Ta₃CN₂ in Ama2 / PBE / unit cell volume (24 atoms): 283.0 Å³
Ca₂Pd₂Si in Fdd2 / r2SCAN / unit cell volume (40 atoms): 840.0 Å³ / volume per atom: 21.00 Å³
CaDyTiTaO₄N₂ in Pc / r2SCAN / unit cell volume (Z = 2): 236.4 Å³
ZrP2S6 in Fdd2 / r2SCAN+rVV10 / unit cell volume (Z = 8): 1907 Å³
Ca₄Tm₂Pb₂CO in P4/mmm / revTPSS / unit cell volume (Z = 1): 227.6 Å³
scheelite-type PbWO₄ in I4₁/a / PET-MAD-S 1.6 (machine-learned potential) / unit cell volume (24 atoms): 359.3 Å³
SrAgSeF in P4/nmm / PET-MAD-S 1.6 (machine-learned potential) / unit cell volume: 162.6 Å³ / number of atoms in the cell: 8 / volume per atom: 20.32 Å³
Pt₂Al₃ in P-3m1 / r2SCAN-L / unit cell volume: 80.23 Å³ / number of formula units Z: 1
K₂TaAsO₆ in Fm-3m / r2SCAN / unit cell volume (40 atoms): 454.4 Å³ / volume per atom: 11.36 Å³
Y₂CN₂O₂ in P-3m1 / WC / unit cell volume (Z = 1): 95.17 Å³
Ta₃Al₂Si₄ in C2 / r2SCAN / unit cell volume: 270.7 Å³ / number of formula units Z: 2 / volume per atom: 15.04 Å³
Li₂MgSiSe₃S in P1 / B3LYP / unit cell volume (Z = 1): 188.6 Å³
AuInTe₂ in P4₂/mbc / r2SCAN+rVV10 / unit cell volume: 485.0 Å³ / number of formula units Z: 4
NiAs-type PtSn / MACE-MPA-0 (machine-learned potential) / unit cell volume: 83.72 Å³ / number of formula units Z: 2 / volume per atom: 20.93 Å³
YB in R-3m / r2SCAN+rVV10 / unit cell volume (hexagonal axes): 204.8 Å³ / number of atoms in the cell: 12
Ta₃NbMo₂ in P4/mmm / vdW-DF-cx / unit cell volume: 101.0 Å³ / number of formula units Z: 1